Calculated properties

[Boltzmann equation in r2SCAN] w-boron monoarsenide, temperature: 300: r²SCAN-calculated mean κ_ph at 300 K = 1073.3 W/m-K, smallest eigenvalue of the κ_L tensor at 300 K (r2SCAN-BTE) = 884.94 W/m-K, ratio of maximum to minimum directional lattice thermal conductivity at 300 K from the Boltzmann transport equation with the r2SCAN functional = 1.32, mean fractional phonon linewidth at T = 300 K from r²SCAN Boltzmann transport calculations = 0.0 %, proportion of κ_L due to wave-like phonon tunnelling at 300 K (Boltzmann equation, r2SCAN) = 0.0 % [experimental value: BAs (zincblende, F-43m): thermal conductivity 1260 W/(m K) (single crystal, 298 K, isotopically pure 10B, highest of many spots, time-domain thermoreflectance)]
[PET-OMAD-S (machine-learned potential)] w-boron nitride (P6_3mc, hexagonal), +0.75% [11-20]/[0001] shear strain: average lattice thermal conductivity at 300 K = 665.0 W/m-K, lattice thermal conductivity perpendicular to the c axis at 300 K = 682.8 W/m-K, κ_L along the c axis at 300 K = 629.5 W/m-K, κ_l,avg (300 K, no isotope scattering) = 1153 W/m-K [experimental value: unstrained BN (cubic, F-43m): thermal conductivity 740 W/(m K) (296 K); unstrained BN (h-BN, P63/mmc): thermal conductivity 390 W/(m K) (in the basal plane, 298 K); unstrained BN (hexagonal, P63/mmc): thermal conductivity 3 W/(m K) (along c, approximate value)]
[Boltzmann equation in PET-MAD, on a structure that the potential relaxed and DFT didn't] tetragonal Cs2PbTe5 (I4/mcm, tetragonal), temperature: 300: off-diagonal share of the lattice thermal conductivity at 300 K in an MLIP-based BTE calculation = 29 %, τ_4ph⁻¹/τ_tot⁻¹ for heat-carrying phonons at T = 300 K (machine-learned potential, Boltzmann equation) = 12 %, MFP below which phonons contribute 50% of κ_lat at 300 K (ML potential, BTE) = 8.1 nm
[r²SCAN] orthorhombic LuAlC (Cmcm, orthorhombic): mass per unit volume = 7.73 g/cm^3, energy relative to competing phases = 2 meV/atom, energy of cohesion = 5.74 eV per atom, N(E_F) = 0.11 per eV per atom
[r²SCAN] rhombohedral Li2PtCd2 (R-3m, rhombohedral): V/N = 17 A^3/atom
[r2SCAN+rVV10] orthorhombic NaAlSe2 (Fdd2, orthorhombic): magnetic moment = 0.0 μB per atom
[revPBE] epsilon-titanium(II) hydride: average DOS within approximately ±0.2 eV of the Fermi level = 0.373 states/eV per atom
[PBE+D3(BJ)] BaSb2O6 (P-31m): effective mass of electrons = 0.44 mₑ
[HSE] trigonal Cu2MgS2 (P-3m1, trigonal): formation energy per atom = -0.8 eV per atom
[rev-vdW-DF2] rhombohedral (HF)3(NF3) (R3, rhombohedral): mass per unit volume = 1.77 g/cm^3, energy relative to competing phases = 48 meV/atom
[r2SCAN+rVV10] monoclinic CsRb2TlSe2 (P2_1/m, monoclinic): computed band gap = 2.1 eV
[r²SCAN] TaMnGe (P-62m): maximum magnetic moment on an individual atom = 3.01 μB, absolute spin polarisation at the Fermi level = 22 %
[r2SCAN+rVV10] orthorhombic CsPdBr3 (Fmmm, orthorhombic): mass per unit volume = 3.94 g/cm^3, energy of cohesion = 2.92 eV per atom
[GGA-PBE] rhombohedral CsRhS2 (R3m, rhombohedral): magnetic moment = 0.0 μB per atom
[GGA-PBEsol] zincblende zinc monoxide, under biaxial strain of +2.4% in the (001) plane, other dimensions fixed: lowest optical phonon frequency at Γ (imaginary shown as negative) = 339.8 1/cm
[r2SCAN+rVV10] monoclinic Cu2WS7 (P2_1, monoclinic): mass per unit volume = 3.85 g/cm^3, energy relative to competing phases = 57 meV/atom, energy of cohesion = 4.17 eV per atom